Formula  Space group  System  Method  Remark  Result
monoclinic C$_6$H$_8$CuN$_6$O$_8$  No. 14  -  r2SCAN+rVV10 shifted to the HSE06 gap  -  energy at which direct absorption first reaches 1 per micrometre 3.89 eV; calculated absorption onset relative to the band gap 0.15 eV; energy at which direct absorption first reaches 10 per micrometre 4.63 eV; α$_{direct}$ at λ = 589 nm 0.00 per μm; photovoltaic efficiency limit of a 0.5 μm film from direct optical transitions 0.1 %
orthorhombic TbCoSi$_2$  No. 63  -  r²SCAN  -  mean Bader charge on terbium atoms 1.58 e; mean Bader charge on cobalt atoms -0.99 e; mean Bader charge on silicon atoms -0.29 e
orthorhombic Ti$_3$Ir$_2$NiGa$_2$Al  No. 38  -  r²SCAN  -  calculated energy gap 0.00 eV
Fm-3m TbN(100) on F-43m NbFeSb(110)  -  -  r2SCAN+rVV10 with HSE06 band edges  4f levels left out  valence-band edge of the film above that of the substrate -0.51 eV; conduction-band edge of the film above that of the substrate -1.04 eV
orthorhombic BaCuPuSe$_3$  No. 63  -  HSE06  -  calculated direct gap E$_g$^dir 1.29 eV
(0001) rhombohedral Ti$_3$Ag$_3$C$_2$ surface  No. 166  -  r²SCAN  -  E$_{surf}$ 0.86 J/m2
monoclinic BaRh$_2$Si$_9$  No. 15  -  HSEsol  -  calculated direct gap E$_g$^dir 0.56 eV; crystal density 4.90 g/cm³; decomposition energy ΔE$_d$ (compound minus competing phases) -22 meV per atom
monoclinic CaY$_3$Mn$_4$O$_{12}$  No. 6  -  r2SCAN+U  -  saturation magnetization 0.79 T; electron spin polarisation at ε$_F$ 100 %
monoclinic ordered Sr$_{0.5}$Ca$_{1.5}$Si$_{0.25}$Ge$_{0.75}$  No. 6  -  N12  -  enthalpy of mixing ΔH$_{mix}$ from the Pmc21 end members SrCa$_3$Ge$_2$ and SrCa$_3$Si$_2$ 1.718 meV per atom
BaIn2  P6/mmm  -  GAM  doubtful: it relaxed to a cell whose proportions differ from the given one's by over 8%  density of states within about 0.4 eV of the Fermi energy 0.757 states/eV per atom
SrGa2Ge2O8  P21/c  Ga on Ge's site, site 4e at 0.06 0.08 0.74  r2SCAN with HSE06 band edges  -  number of unpaired electrons (q = +1) 0.00; number of unpaired electrons (q = 0) 1; number of unpaired electrons (q = -1) 0.00
(001) monoclinic Gd$_2$AlGe$_2$ surface  No. 15  outermost layer half a plane of Al, subsurface Gd  r²SCAN  -  E$_{surf}$ 1.28 J/m2